Computed values

[r2SCAN+rVV10 with HSE06 band edges] Ni(111) on HfO2(210) (polar orthorhombic hafnia structure): electron Schottky barrier = 2.65 eV [observed: Ni on HfO2: Schottky barrier for electrons 3.4 eV (ALD film on (100) Si, internal photoemission)]
[r2SCAN+rVV10 with HSE06 band edges] Pm-3m TiIr3(111) contact to R-3 MgPSe3(0001) (remark: this method failed a lab check: a barrier's change between two metals on one substrate): electron Schottky barrier = 1.44 eV, hole Schottky barrier = 1.56 eV
[r2SCAN+rVV10 with HSE06 band edges] Pmmn Cu3Ge(001) contact to R-3m KNdS2(0001) (remark: this method failed a lab check: a barrier's change between two metals on one substrate; 4f levels left out): electron Schottky barrier = 2.78 eV, hole Schottky barrier = 0.29 eV
[r2SCAN+rVV10 with HSE06 band edges] Pm-3m AuZn(110) contact to F-43m AlSb(110) (remark: this method failed a lab check: a barrier's change between two metals on one substrate): electron Schottky barrier = 0.916 eV, hole Schottky barrier = 0.638 eV
[r2SCAN with HSE06 band edges] Hf4CuSi4/O-terminated diamond(111) stack (remark: this method failed its lab check): electron Schottky barrier = 2.73 eV, hole Schottky barrier = 2.57 eV
[r2SCAN+rVV10 with HSE06 band edges] Pnma Ni2Ge(001) contact to Cmcm Ta3N5(001) (remark: this method failed a lab check: a barrier's change between two metals on one substrate): electron Schottky barrier = 0.36 eV, hole Schottky barrier = 1.87 eV
[r2SCAN with HSE06 band edges] Zr2Pd/3C-SiC(110) stack (remark: this method failed its lab check): electron Schottky barrier = 0.54 eV, hole Schottky barrier = 1.69 eV
[r2SCAN+rVV10 with HSE06 band edges] Im-3m Fe(111) contact to P6_3/mmc InSe(0001) (remark: this method failed a lab check: a barrier's change between two metals on one substrate): electron Schottky barrier = 0.118 eV, hole Schottky barrier = 1.00 eV